First-principles data

W2Au in C2/m | PET-OMat-S (machine-learned potential) | cell volume V 201.2 Å³ | number of formula units Z 4
Al1 Ca1 Ni3 Zn1 in P2/m, No. 10 | HSE | cell volume V 89.81 Å³ | number of formula units Z 1 | volume per atom 14.97 Å³